According to r2SCAN, SrPt5Si3 (Cmcm) has a net magnetisation per formula unit of 0.00 μB.
According to HSEsol, Cs12Pb11ZnBr24Cl12 (P1) has a magnetic moment of 0.00 μB per formula unit.
At the r2SCAN level, RaHo2Th(OH)12 (P-6) (remark: 4f moments left out) shows a magnetic moment per formula unit of 0.00 μB.
According to r2SCAN+rVV10, YBi2O4Cl (P4/mmm) has a total spin moment per formula unit of 0.00 μB.
According to r2SCAN, Ti3VO6 (Cmmm) has a net moment of 0.00 μB/formula unit.
According to r2SCAN, IrZnB (P4/nmm) has a net magnetisation per formula unit of 0.00 μB.
At the r2SCAN level, La2TiMnO6 (Fm-3m) (remark: other calculations of this phase find no net moment) shows a magnetic moment of 1.00 μB per formula unit.
At the r2SCAN level, Ti3Re2Sn (P4/mmm) shows a magnetic moment of 0.00 μB/formula unit.